Task: estimate the DFT (r2SCAN) result for YCoAl2 (Cmcm, orthorhombic).
Answer: unit cell volume 282.4 Å³, number of atoms in the cell 16 and volume per atom 17.65 Å³

Q: What does DFT (r2SCAN) give for Zr3AlC4 (Pm-3m, cubic)?
A: The unit cell volume is 99.76 Å³ and the number of formula units Z is 1.

Task: estimate the DFT-PBEsol result for B2 MgLa.
Answer: unit cell volume 59.59 Å³, number of atoms in the cell 2 and volume per atom 29.80 Å³

Q: What does hybrid DFT (HSE06) give for Sc2AlO (P63/mmc, hexagonal)?
A: The unit cell volume is 124.6 Å³, the number of formula units Z is 2 and the volume per atom is 15.58 Å³.

Q: What does B1WC give for Ca4BiSe2Cl (I4/mmm, tetragonal)?
A: The unit cell volume (16 atoms) is 437.1 Å³.

Q: What does DFT (r2SCAN) give for Ti2WNi (Immm, orthorhombic)?
A: The unit cell volume is 116.1 Å³ and the number of atoms in the cell is 8.

Task: estimate the DFT-PBEsol result for MgHg4S3Se2 (F222).
Answer: unit cell volume (40 atoms) 1052 Å³

Q: What does DFT-PBEsol give for LaAuGa2Al4 (P4/mmm, tetragonal)?
A: The unit cell volume is 152.9 Å³, the number of formula units Z is 1 and the volume per atom is 19.12 Å³.

Q: What does DFT (r2SCAN) give for ZrTiIr2Bi2 (Pm, monoclinic)?
A: The unit cell volume is 514.1 Å³, the number of atoms in the cell is 24 and the volume per atom is 21.42 Å³.

Q: What does DFT (r2SCAN) give for Sr2(O2)F2 (C2/m, monoclinic)?
A: The unit cell volume is 186.1 Å³, the number of formula units Z is 2 and the volume per atom is 15.51 Å³.

Task: estimate the DFT-PBEsol result for Sr4As2O (I4mm, tetragonal).
Answer: unit cell volume 376.1 Å³ and number of atoms in the cell 14

Task: estimate the DFT (r2SCAN) result for Sc6MgNi2 (Immm).
Answer: unit cell volume (Z = 4) 744.1 Å³ and volume per atom 20.67 Å³

Task: estimate the r2SCANh result for AgCuZnGeTe4 (I-4, tetragonal).
Answer: unit cell volume (Z = 2) 459.4 Å³

Task: estimate the DFT (r2SCAN) result for HfMo2O5 (C2/c).
Answer: unit cell volume (Z = 20) 1813 Å³

Q: What does DFT (r2SCAN) give for ZrNi4Sn (F-43m, cubic)?
A: The unit cell volume is 324.2 Å³ and the number of formula units Z is 4.

Q: What does PBE+D3(BJ) give for W2S3Se (Pmm2, orthorhombic)?
A: The unit cell volume is 216.2 Å³, the number of formula units Z is 2 and the volume per atom is 18.01 Å³.

Task: estimate the PET-OMat-S (machine-learned potential) result for PbSeS (Pmn21, orthorhombic).
Answer: unit cell volume 184.6 Å³, number of atoms in the cell 6 and volume per atom 30.76 Å³

Q: What does DFT-PBEsol give for Ga4N2PAs (Amm2, orthorhombic)?
A: The unit cell volume is 254.1 Å³ and the number of atoms in the cell is 16.

Task: estimate the DFT (LDA) result for CeZrPd2Sb2 (P-3m1, trigonal) (remark: not the ground state).
Answer: unit cell volume (6 atoms) 124.0 Å³

Task: estimate the DFT (LDA) result for ZrTi2C (Cmmm, orthorhombic).
Answer: unit cell volume (Z = 2) 120.2 Å³ and volume per atom 15.02 Å³

Q: What does PET-OMat-S (machine-learned potential) give for ScAgAl (Amm2, orthorhombic)?
A: The unit cell volume is 114.3 Å³ and the number of atoms in the cell is 6.

Q: What does DFT (LDA) give for SiP (R-3m)?
A: The unit cell volume (hexagonal axes) is 232.6 Å³ and the number of atoms in the cell is 12.

Q: What does PET-OMat-S (machine-learned potential) give for WTiNb2O8 (Pm, monoclinic)?
A: The unit cell volume (Z = 1) is 143.1 Å³.

Task: estimate the DFT (r2SCAN) result for Heusler Co2MnGa (Fm-3m, cubic).
Answer: unit cell volume (Z = 4) 183.0 Å³

Q: What does DFT-PBEsol give for Nb3WCo2Ge3 (Amm2, orthorhombic)?
A: The unit cell volume is 261.3 Å³ and the number of atoms in the cell is 18.

Task: estimate the GFN1-xTB (tight binding) result for In3P2As (P3m1, trigonal).
Answer: unit cell volume 162.2 Å³ and number of atoms in the cell 6

Task: estimate the r2SCAN+rVV10 result for Si2S5 (P1, triclinic).
Answer: unit cell volume (Z = 6) 1053 Å³

Task: estimate the DFT-PBEsol result for FePt5 (P4/mmm, tetragonal).
Answer: unit cell volume (Z = 1) 86.87 Å³

Q: What does r2SCAN+rVV10 give for Bi4Sb3Te (R3m)?
A: The unit cell volume (hexagonal axes) is 770.2 Å³ and the number of formula units Z is 3.

Q: What does SevenNet-0 (machine-learned potential) give for AgF (Pm-3m, cubic)?
A: The unit cell volume is 28.14 Å³ and the number of formula units Z is 1.

Task: estimate the vdW-DF-C09 result for YGaO3 (Pm-3m, cubic).
Answer: unit cell volume 55.34 Å³ and number of formula units Z 1

Q: What does DFT (r2SCAN) give for Pb3HgS4 (P4/mmm, tetragonal)?
A: The unit cell volume is 203.0 Å³ and the number of formula units Z is 1.